Calculated properties

Calculations on CaNb₂F₁₂ (space group C2) with r²SCAN+rVV10 yield an elastic constant (C46) of -3.7 GPa.
With r²SCAN, we obtain for a neutral lead vacancy (V_Pb) in Li₈Pb₃ (space group R3̄m) (Pb-rich growth conditions, 6c site at fractional coordinates (0, 0, 0.45)) a unrelaxed formation energy of 1.80 eV.